At the r2SCAN+U level, MgCo3O(PO4)3 in P-1 shows a calculated bandgap energy of 1.0 eV.
According to r2SCAN+rVV10, cubic PbTe (110)/cubic MgAl2O4 (110) has an interface separation energy of 0.63 J/m2, a shortest nearest-neighbour distance across the interface of 2.30 Å and an interfacial dipole of 0.08 eV.
At the DD-RSH-CAM level, N_{Te} in MgHg2CdTe4 in I-42m shows a (+/-) defect level above the top of the valence band of 0.31 eV and a (+/-) defect level below the bottom of the conduction band of 1.11 eV.
At the r2SCAN+U shifted to the HSE06 gap level, Ti19O30 in P1 shows a calculated E_onset − E_g of 0.00 eV, a direct absorption edge (α = 10 μm⁻¹) of 1.69 eV, a coefficient of direct absorption for 589 nm light of 21 per μm and a maximum theoretical PV efficiency for a 0.5-micrometer-thick absorber (direct absorption only) of 33.1 %.